ZnTe by DFT-r2SCAN -> conventional cell volume (8 atoms) 228.6 Å³
ScAlP2 (R-3m, #166) by DFT-PBE -> conventional cell volume (hexagonal axes, Z = 3) 210.7 Å³, volume per atom 17.56 Å³
NbMoAs4 (P2/m) by DFT-HSE06 -> conventional cell volume (12 atoms) 206.2 Å³
CrNi2B4 (Immm, #71) by DFT-r2SCAN -> conventional cell volume (Z = 2) 109.8 Å³
Cs2AgBiCl6 double perovskite (Fm-3m) by SevenNet-0+D3(BJ) (machine-learned potential) -> conventional cell volume 1263 Å³, number of formula units Z 4
ZrIrCoAl (F-43m, #216) by rev-vdW-DF2 -> conventional cell volume (Z = 4) 240.0 Å³
LiLa2HO3 (Immm) by DFT-r2SCAN -> conventional cell volume (Z = 2) 173.7 Å³, volume per atom 12.41 Å³
Mg2Fe2Se5 (P2/c, #13) by r2SCAN+rVV10 -> conventional cell volume (72 atoms) 1606 Å³